compound	symmetry	functional	worst-axis resistivity scaling figure of merit ρ_0 × λ [×10⁻¹⁶ Ω m²]
CuScGe	P63mc, no. 186	r²SCAN	130
Ga2CrSb2	Ibam, no. 72	r²SCAN	288